DFT results

BaPd2As2 (space group I4/mmm, tetragonal) by r2SCAN -> ħω_p 4.09 eV, square root of the mean-square Fermi velocity 6.03 ×10⁵ m/s, bulk resistivity × electron mean free path 19.1 ×10⁻¹⁶ Ω m², min. plasma freq. 2.37 eV, ω_p,max 4.72 eV, ρλ along the most favorable axis 14.7 ×10⁻¹⁶ Ω m²